Simulation summary

Task: estimate the r2SCAN+rVV10 result for hexagonal cadmium sulfide (0001)A with a hexagonal tungsten disulfide (0001) overlayer.
Answer: ideal work of separation 0.351 J/m^2, smallest cross-interface atomic separation 3.09 Å and interface dipole -0.322 eV

Q: What does r²SCAN give for Sr₂CuTe₂F₂ (No. 115)?
A: The root-mean-square displacement of Sr along one axis at 0 K is 0.045 Å, the root-mean-square displacement of Cu along one axis at 0 K is 0.050 Å, the root-mean-square displacement of Te along one axis at 0 K is 0.041 Å and the root-mean-square displacement of F along one axis at 0 K is 0.064 Å.

Q: What does r²SCAN give for Hf₂InC (No. 166)?
A: The ΔHf is -0.8 eV/atom.

Task: estimate the r2SCAN with HSE06 band edges result for a vanadium monovacancy (v(V)) in zircon LuVO₄ (remark: further charges may be stable).
Answer: E(5-/4-) - E_VBM 4.01 eV and E_CBM - E(5-/4-) 0.47 eV

Task: estimate the r²SCAN result for ilmenite-type LiAsO3 (R-3) (at 600 K).
Answer: lattice thermal conductivity (κl) along [100] 12 W/mK, LTC along the b-axis 12 W/mK and κL along c 3.4 W/mK

Task: estimate the r2SCAN+rVV10 result for NaLa₂AgSe₄ (No. 10).
Answer: convex hull distance ΔE_hull 56 meV atom⁻¹, cohesive energy of the solid 4.66 eV/atom and crystallographic density Dx 5.63 g cm⁻³

Q: What does r²SCAN give for Pd₈Ga₂Sn (No. 12)?
A: The interband ε2 at 0.5 eV is 69, the interband ε2 at 0.75 eV is 46, the interband ε2 at 1 eV is 28, the interband ε2 at 1.25 eV is 26, the interband ε2 at 1.5 eV is 19 and the interband ε2 at 2 eV is 16.

Q: What does r2SCAN+rVV10 with HSE06 band edges give for cubic silicon(100) grown on defect chalcopyrite zinc indium selenide (100)?
A: The valence band offset of Si with respect to ZnIn₂Se₄ is 0.76 eV and the conduction band offset of Si with respect to ZnIn₂Se₄ is 0.06 eV.

Task: estimate the r2SCAN+rVV10 shifted to the HSE06 gap result for K₂LaHoS₄ (No. 10).
Answer: long-wavelength refractive index 2.15, ε∞ 4.63, index of refraction at 589 nm 2.25, long-wavelength birefringence 0.114, refractive-index anisotropy at 589 nm 0.143 and Abbe number 15

Q: What does EAM (force field) give for Ni₅Au (No. 123)?
A: The Hill-averaged shear modulus GH is 54.88 GPa, the Young's modulus E in the Hill approximation is 146.8 GPa, the C11 is 245.1 GPa, the C12 is 87.52 GPa, the C13 is 131.6 GPa and the C33 is 172.2 GPa.

Q: What does r²SCAN give for a (102)-oriented surface of YCuOSe (No. 129) (top layer CuO, then Se)?
A: The position of filled surface states above the valence band edge is 0.42 eV and the directionally averaged tensile surface stress is 1.4 N/m.

Task: estimate the r²SCAN result for RbPd₂H (No. 227).
Answer: ΔHf -0.2 eV/atom

Task: estimate the r2SCAN+U result for FeVO₃ (No. 161).
Answer: shear modulus G 81 GPa and E-modulus 217 GPa

Q: What does RPBE give for a (101̄2)-oriented surface of MgAu₂Ga (No. 194)?
A: The E_ads(Cl) from RPBE is -1.25 eV.

Task: estimate the r2SCAN + SOC result for TiGeTe6 (C2/m) (remark: The undoped crystal's own electrons and holes change the coefficient by 10 μV/K or more up to 10¹⁹ per cm³ at 600 K and up to 10²⁰ at 900 K, and the second set's often at heavier doping and lower temperature too. Those values, of which some even have their sign reversed, hang on the gap, and on giving electrons and holes the same relaxation time. r2SCAN usually makes a gap too narrow. HSE06 gives these bands a gap of 0.48 eV).
Answer: S (undoped, 300 K) -96 μV K⁻¹, S (undoped, 600 K) -42 μV K⁻¹ and S (undoped, 900 K) -12 μV K⁻¹

Q: What does r²SCAN give for Cs₂CuCl₄ (No. 62)?
A: The isotropic shear modulus is 4.55 GPa, the aggregate Young's modulus is 12.3 GPa, the isotropic Poisson ratio ν is 0.352, the C11 is 23.8 GPa, the C12 is 6.8 GPa and the C13 is 11.1 GPa.

Task: estimate the GGA-PBEsol result for CaVN2 (R-3m).
Answer: shear modulus G 135 GPa and E-modulus 328 GPa

Task: estimate the GGA-PBEsol result for BiSbO₃ (No. 33).
Answer: static dielectric constant κ 31

Q: What does r²SCAN give for Li4Al3Si3O12Cl (P-43n) (at 300 K)?
A: The median mean free path Λ of thermal energy carriers is 75 nm, the median vg (heat carriers) is 3.7 km s⁻¹ and the thermal-conductivity-weighted median phonon lifetime is 20 ps.

Q: What does r²SCAN give for Ti10PdSb5 (I422)?
A: The titanium 3d occupation number per atom is 3.0, the occupied Ti 3d band centre relative to EF is -1.44 eV, the palladium 4d occupation number per atom is 9.2, the occupied Pd 4d band centre relative to EF is -3.81 eV, the antimony 5s occupation number per atom is 1.5 and the occupied Sb 5s band centre relative to EF is -10.53 eV.

Task: estimate the HSE06 result for an aluminum-on-carbon substitution (Al(C)) in SiC (No. 156) (site 1c at 2/3 1/3 0.95) (remark: further charges may be stable).
Answer: E_CBM - E(2+/3+) 2.15 eV, E(+/2+) - E_VBM 0.79 eV, E_CBM - E(+/2+) 1.85 eV, E(0/+) - E_VBM 1.28 eV and E_CBM - E(0/+) 1.35 eV

Q: What does r²SCAN give for Cd₄SeS₃ (No. 121)?
A: The incompressibility is 58 GPa.

Q: What does r²SCAN give for Cs₃PbF₆ (No. 14)?
A: The average volume of cesium atoms by Bader partitioning is 37.3 Å3, the average volume of lead atoms by Bader partitioning is 17.3 Å3 and the average volume of fluorine atoms by Bader partitioning is 18.6 Å3.

Q: What does r²SCAN give for Sr₂MgPd₂ (No. 43)?
A: The average volume of strontium atoms by Bader partitioning is 21.5 Å3, the average volume of magnesium atoms by Bader partitioning is 13.9 Å3 and the average volume of palladium atoms by Bader partitioning is 36.2 Å3.

Task: estimate the r²SCAN result for a (101)-oriented surface of Ba₂MnZn₂As₂O₂ (No. 139) (top layer a half layer of MnO, then As).
Answer: directionally averaged tensile surface stress 1.0 N/m

Task: estimate the r2SCAN + SOC result for Cu₂HgSnS₄ (No. 31) (remark: The undoped crystal's own electrons and holes change the coefficient by 10 μV/K or more up to 10¹⁹ per cm³ at 300 K, up to 10²⁰ at 600 K and up to 10²⁰ at 900 K, and the second set's often at heavier doping and lower temperature too. Those values, of which some even have their sign reversed, hang on the gap, and on giving electrons and holes the same relaxation time. r2SCAN usually makes a gap too narrow. HSE06 gives these bands a gap of 0.74 eV).
Answer: σcc/τ at zero doping and T = 300 K 0.47 ×10¹⁸ per Ω m s, σcc/τ at zero doping and T = 600 K 1.7 ×10¹⁸ per Ω m s and σcc/τ at zero doping and T = 900 K 3.4 ×10¹⁸ per Ω m s

Task: estimate the r2SCAN+rVV10 with HSE06 band edges result for ferroelectric orthorhombic hafnium oxide (100) grown on tetragonal Zr₃GeO₈(001).
Answer: valence band offset of HfO₂ with respect to Zr₃GeO₈ 0.22 eV and conduction band offset of HfO₂ with respect to Zr₃GeO₈ 0.54 eV

Task: estimate the HSE06 result for Y₂Mn₂O₅ (No. 58).
Answer: total magnetic moment per atom 0.0 μB/atom

Task: estimate the r²SCAN result for LaTi₂Fe₉ (No. 166).
Answer: lanthanum 5d occupation number per atom 2.8, occupied La 5d band centre relative to EF -2.64 eV, lanthanum 4f occupation number per atom 0.3, occupied La 4f band centre relative to EF -1.64 eV, titanium 3d occupation number per atom 2.8 and occupied Ti 3d band centre relative to EF -1.85 eV

Task: estimate the rev-vdW-DF2 result for VCl₃ (No. 148).
Answer: total magnetic moment per atom 0.5 μB/atom

Task: estimate the r²SCAN result for Ca₂RhAgC (No. 123).
Answer: principal EFG component Vzz at the Ca site -5.45 ×10²¹ V/m², quadrupole asymmetry parameter for calcium 0.33, modulus of the calcium nuclear quadrupole coupling e²Qq/h 5.38 MHz, highest ν_NQR(Ca) 1.14 MHz, principal EFG component Vzz at the Rh site -26.2 ×10²¹ V/m² and quadrupole asymmetry parameter for rhodium 0.00

Task: estimate the r²SCAN result for Y2Co12B7 (P-6).
Answer: total magnetic moment per atom 0.1 μB/atom